Computed values

When AlY2N (C2/m) is calculated with HSEsol, the unit cell volume (8 atoms) is 157.1 Å³.
We ran DFT (r2SCAN) on Al5N3PSb (R3m) and found that its cell volume (hexagonal axes, Z = 3) is 455.6 Å³.
When CdMgO2 (R-3m) is calculated with DFT (LDA), the unit cell volume (hexagonal axes) is 128.9 Å³ and the number of formula units Z is 3.
When V2Nb2CN3 (P3m1) is calculated with DFT (r2SCAN), the unit-cell volume is 79.05 Å³ and the number of formula units Z is 1.
We ran DFT (r2SCAN) on SnFe2MnN (P4/mmm) and found that its conventional cell volume is 63.45 Å³, its number of formula units Z is 1 and its volume per atom is 12.69 Å³.
When Li2MoO6Te (P21/c) is calculated with r²SCANh, the unit cell volume is 485.2 Å³ and the number of atoms in the cell is 40.
When ordered Sr0.5Ca0.5La (P4mm) is calculated with DFT (r2SCAN), the unit cell volume is 173.5 Å³ and the number of atoms in the cell is 4.
When FeMnBO4 (Pnma) is calculated with DFT (r2SCAN), the unit cell volume is 263.8 Å³ and the number of atoms in the cell is 28.
We ran DFT (r2SCAN) on Al2Be3Fe (P63/mmc) and found that its volume of the unit cell is 126.5 Å³, its number of atoms in the cell is 12 and its volume per atom is 10.54 Å³.
When In2CaS4 (Cccm) is calculated with r²SCAN+D3(BJ)-ATM, the cell volume V (Z = 4) is 672.1 Å³ and the volume per atom is 24.00 Å³.
When IrScSi (P-62m) is calculated with SevenNet-l3i5 (machine-learned potential), the conventional cell volume (Z = 3) is 142.7 Å³.
We ran DFT-PBEsol on Nb2W (P-3m1) and found that its conventional cell volume is 50.27 Å³ and its number of atoms in the cell is 3.
We ran PBEsol+U on rutile-type ZrO2 and found that its unit cell volume (Z = 2) is 76.44 Å³.
We ran DFT-PBEsol on TlRbGeCl5Br (Imm2) and found that its volume of the conventional unit cell (Z = 2) is 481.9 Å³ and its volume per atom is 26.77 Å³.
When MoWV2S8 (Imm2) is calculated with DFT (LDA) (remark: doubtful), the volume of the conventional unit cell is 391.1 Å³ and the number of atoms in the cell is 24.
When AlGaSbAs (I212121) is calculated with optB88-vdW, the volume of the unit cell is 425.6 Å³, the number of formula units Z is 4 and the volume per atom is 26.60 Å³.
When HgBrCl (Cmc21) is calculated with r²SCAN+rVV10, the unit cell volume is 354.0 Å³ and the number of atoms in the cell is 12.
We ran optB86b-vdW on Mo2TeSe3 (P3m1) and found that its unit-cell volume is 129.8 Å³, its number of formula units Z is 1 and its volume per atom is 21.64 Å³.
We ran DFT (r2SCAN) on CuFe4Ti5 (P4/mmm) and found that its cell volume (Z = 1) is 133.2 Å³.
When Hg2Pb3S3Te2 (I-4m2) is calculated with PET-MAD-S 1.6 (machine-learned potential), the unit cell volume is 712.8 Å³, the number of formula units Z is 2 and the volume per atom is 35.64 Å³.
When AlB2-type TaB2 is calculated with DFT (r2SCAN), the conventional cell volume is 27.34 Å³, the number of formula units Z is 1 and the volume per atom is 9.114 Å³.
We ran PBE+D3(BJ) on ε-InSe (P-6m2) and found that its unit-cell volume (8 atoms) is 234.6 Å³.
When VMo2N3 (Amm2) is calculated with DFT-PBEsol, the unit cell volume (Z = 2) is 112.8 Å³.
When Al4Pt9Cu3 (Amm2) is calculated with SevenNet-l3i5 (machine-learned potential), the unit-cell volume is 464.5 Å³ and the number of formula units Z is 2.
When Hg3CdSe4 (Pm-3m) is calculated with mBEEF, the unit cell volume is 188.4 Å³ and the number of formula units Z is 1.
We ran HISS on NiRh2AlC (P4/mmm) and found that its unit cell volume is 58.79 Å³ and its number of formula units Z is 1.
When Cs2AgCuBr6 (I4/mmm) is calculated with DFT (r2SCAN), the unit cell volume (Z = 2) is 640.8 Å³ and the volume per atom is 32.04 Å³.
We ran PET-OMat (a learned potential that was trained on PBE), at its own relaxed structure and not DFT's on La3Ni (Pnma) and found that its unit cell volume is 481.1 Å³ and its number of atoms in the cell is 16.
We ran DFT (r2SCAN) on Na3KS2 (P-4m2) and found that its volume of the unit cell is 154.6 Å³ and its number of formula units Z is 1.
We ran r²SCAN+rVV10 on Ba3SiO (Pnma) and found that its volume of the conventional unit cell is 607.6 Å³ and its number of formula units Z is 4.
When K2NiF4-type SnBa2O4 is calculated with DFT (r2SCAN), the conventional cell volume (14 atoms) is 230.6 Å³.
We ran PBEsol+D3(BJ) on BiCuSr (P4/nmm) and found that its volume of the conventional unit cell is 149.3 Å³, its number of formula units Z is 2 and its volume per atom is 24.88 Å³.